Simulation summary

At the DFT (r2SCAN) level, monoclinic copper oxyselenite shows a vibrational free energy (50 K) of 65 meV/atom, a vibrational free energy (100 K) of 63 meV/atom, a vibrational free energy (200 K) of 52 meV/atom, a vibrational free energy (298 K) of 34 meV/atom, a vibrational free energy (600 K) of -57 meV/atom and a vibrational free energy (1000 K) of -233 meV/atom. At the DFT (r2SCAN) level, a dilute Fe solute in Pt2Si in I4/mmm (remark: it replaces Si) shows a heat of solution at saturation of 0.45 eV, a change of volume of 2.4 Å³ per solute atom and a solute moment of 3.5 μB. At the r²SCAN+rVV10 level, CdAt2 in R-3m shows an energy above hull of 0.0 meV/atom, a density of 7.61 g/cm³ and a formation energy with spin-orbit coupling of -0.428 eV/atom. According to DFT (r2SCAN), KNaO in P4/nmm has an electron density of states mass of 0.39 m_e, an effective density of conduction states at 300 K of 6e+18 per cm³, a distance to the next conduction band of 1.38 eV, a hole mass of 4.4 m_e, a hole density of states mass of 6.9 m_e and an effective density of valence states at 300 K of 4.6e+20 per cm³. According to DFT (r2SCAN), Ta2VB2 in P4/mbm has a nearest neighbours (B–B) of 1.86 Å, a nearest neighbours (Ta–B) of 2.40 Å and a nearest neighbours (V–B) of 2.43 Å. At the HSE06+SOC level, the interface of Al0.25Ga0.75As0.75P0.25 with ZnS0.5625Se0.1875Te0.25, (110) orientation, at the in-plane lattice constant of GaAs (remark: this method failed a lab check: barrier for electrons) shows an electron barrier from the first layer into the second of -0.148 eV. At the the study of doping limits (r²SCAN, against HSE06's band edges) level, B4AsP3 in I-42m shows a p-type doping limit above the valence-band top of -0.96 eV and a n-type doping limit below the conduction-band bottom of -0.39 eV. According to HSE06+SOC, the interface of Al0.5Ga0.5As0.6875Sb0.3125 with Al0.4375Ga0.5625As0.4375Sb0.5625, (001) orientation, at the in-plane lattice constant of InP has an electron barrier from the first layer into the second of 0.120 eV, a hole barrier from the first layer into the second of -0.169 eV, a computed first layer's gap of 1.333 eV and a computed second layer's gap of 1.284 eV. According to r²SCAN+rVV10, 1L GeSe/ZrSiTe has a unrelaxed work of separation of 0.329 J/m², a spacing of 3.419 Å, a work function of the contact of 4.921 eV and a change of vacuum level on adding the sheet of -0.057 eV. According to r²SCAN+rVV10, NaCuCrTe3 in P21/m has a net moment of 0.45 μB/atom. According to DFT (r2SCAN), Mg4NiCu2 in R-3m has a bulk modulus of 66 GPa. According to DFT (PBEsol), Ag3Ni in P4/mmm has a density of states within about 0.2 eV of the Fermi level of 0.602 states/eV per atom and a mean Fermi velocity of 5.009 10⁵ m/s. At the DFT (r2SCAN) level, LiSrAs in Pnma shows a mean Bader charge (Li) of 0.86 e, a mean Bader charge (Sr) of 1.38 e and a mean Bader charge (As) of -2.24 e. At the DFT (r2SCAN) level, TaGa2Al3 in P-4m2 (remark: doubtful) shows a lowest optical phonon at the zone centre (negative if imaginary) of 100.6 cm⁻¹. According to DFT (r2SCAN), hafnium indium carbide MAX phase in P63/mmc has a shear modulus of 102 GPa and a Young's modulus of 245 GPa. At the DFT (r2SCAN) level, the (0 1 0) surface of Sn2BiSbSe5 in Cm (8.8 Å film) shows a mean distance to the nearest neighbour of 2.724 Å, a distance between the film's outermost nuclei of 5.823 Å and a shortest distance between two atoms of 2.528 Å. At the DFT (r2SCAN) level, Ba2Rh2Ir3B4 in Fmmm shows an electrons per atom (filled shells, B 2p) of 2.5 and a band centre from the Fermi level (filled shells, B 2p) of -3.80 eV. According to DFT (r2SCAN), Ti3TaNb2W3Al3 in Imm2 has a lowest optical phonon at the zone centre (negative if imaginary) of 86.86 cm⁻¹. At the r²SCAN+U level, CuPtO2 in Pmna shows a Neel temperature of 62 K, a mean field temperature of 85 K, a Curie Weiss temperature of -85 K, a magnon bandwidth of 44 meV and a fastest magnon speed of 16 km/s. According to r²SCAN+rVV10, Sr4AuBi2Sb2 in C2/m has an elastic constant (C46) of -6.4 GPa. According to DFT (r2SCAN), Mg2CoRuP2 in Ibam has a bulk modulus of 128 GPa. According to a photovoltaic cell's simulation (drift-diffusion, with HSE06's gap and AMSET on r²SCAN+U's bands), ecandrewsite (zinc metatitanate) has a cell efficiency in sunlight of 0 %. According to r²SCAN+D3(BJ), GeSn3S6Te2 in P3m1 has a density of states within about 0.4 eV of the Fermi level of 0.235 states/eV per atom. At the DFT (r2SCAN) level, LaPdGa in Pnma shows an elastic constant (C44) of 34.7 GPa, an elastic constant (C55) of 21.4 GPa and an elastic constant (C66) of 20.7 GPa.